Computed values

## Pt3Te5Se in P31m, No. 157
r2SCAN+rVV10 results
density ρ: 9.91 g/cm³
decomposition energy ΔEd (compound minus competing phases): 11 meV/atom
cohesive energy (E_coh): 4.15 eV atom⁻¹
density of states at the Fermi energy: 0.38 per eV per atom